DFT results

With r2SCAN, we obtain for SrMoO3(SeO3) in P-1 a me* along b of 0.82 m_0. Calculations on Mo2O3 in R-3c with r²SCAN, harmonic yield a lowest zone-centre optical mode frequency calculated with r2SCAN (negative if imaginary) of 237 cm-1, a highest zone-centre mode frequency from r²SCAN, neglecting LO–TO splitting of 721 cm-1, a softest cell-doubling zone-boundary phonon in r2SCAN (imaginary frequencies given as negative) of 158 cm-1, a r²SCAN minimum phonon frequency (negative if imaginary, otherwise set to 0) of 0 cm-1, a highest r2SCAN phonon frequency of 721 cm-1 and a first moment of the normalized r2SCAN phonon density of states of 406 cm-1. Calculations on Li2CePaSe4 in P2/m with r2SCAN yield a Ce 5d orbital occupancy per atom of 1.8, a Ce 4f orbital occupancy per atom of 1.3, a cerium 4f band centre (filled states only, Fermi level at zero) of -0.67 eV, a Pa 6d orbital occupancy per atom of 2.4, a Pa 5f orbital occupancy per atom of 1.9 and a protactinium 5f band centre (filled states only, Fermi level at zero) of -0.93 eV. With HSE12, we obtain for Y2O2BrI in P4mm a calculated minimum direct band gap of 5.155 eV and a hole conductivity effective mass (directional harmonic mean) of 0.669 m_0. With r2SCAN, we obtain for La5Co2 in C2/c a V/N of 28.6 Å³ per atom. With HSE06, we obtain for brownmillerite Ca2Al2O5 (at a pressure of 8 GPa) a calculated minimum direct band gap of 5.532 eV. Calculations on the (110) surface of MgZrZn2 in Fm-3m (11.5 Å film) with r2SCAN yield a surface energy of 1.29 J/m^2. With r2SCAN, we obtain for ScRhNiLi in F-43m (on the lattice of ScRhNiZn) a total magnetic moment per atom of 0.00 Bohr magnetons per atom. With PBEsol, we obtain for L21 TaFe2Al (at a pressure of 4 GPa) a V/N of 12.3 Å³ per atom. Calculations on TaSn2SSe5 in P3m1 (biaxially strained by -2.25% in the (0001) plane, cell otherwise fixed) with rev-vdW-DF2 yield a mean density of states in a window of roughly ±0.2 eV centred on EF of 0.262 states/eV per atom, a strain-induced change in total energy of 11.86 meV/atom and a mean in-plane stress (negative in compression) of -3.637 GPa. Calculations on La6YCd in R32 with PBEsol with the coupling to phonons (remark: relaxed again into space group Fm-3m) yield an electronic heat capacity coefficient γel of 43.96 mJ/(mol K²). Calculations on Sc4Ti15WN20 in P4/m with r2SCAN yield a density of 5.75 g/cm^3, a cohesive energy (E_coh) of 6.63 eV atom⁻¹ and a density of states at the Fermi level of 0.38 per eV per atom. Calculations on Ni3Pa(BO3)4 in C2 with r²SCAN+U yield a minimum boron–oxygen bond distance d_min of 1.33 Å, a minimum nickel–oxygen bond distance d_min of 1.97 Å and a minimum protactinium–oxygen bond distance d_min of 2.22 Å. With r²SCAN+rVV10, we obtain for Tl2HgGe2Cl6 in P-1 a DOS-weighted average of E − E_VBM over occupied Ge 4s states of -6.08 eV, a Ge 4p orbital occupancy per atom of 1.8, a Cl 3p orbital occupancy per atom of 5.4 and a DOS-weighted average of E − E_VBM over occupied Cl 3p states of -2.92 eV. With r2SCAN, we obtain for Zr3NiPdPtAl3 in P-6 an elastic modulus c11 of 248 GPa, an elastic modulus c12 of 88.5 GPa, an elastic modulus c13 of 127 GPa, an elastic modulus c33 of 205 GPa and an elastic modulus c44 of 94.7 GPa. Calculations on TiNbTe4 in C2/m with r²SCAN+rVV10 yield a Ti 3d orbital occupancy per atom of 2.9, a titanium 3d band centre (filled states only, Fermi level at zero) of -2.31 eV, a Nb 4d orbital occupancy per atom of 4.3, a niobium 4d band centre (filled states only, Fermi level at zero) of -2.75 eV, a Te 5s orbital occupancy per atom of 1.8 and a tellurium 5s band centre (filled states only, Fermi level at zero) of -11.41 eV.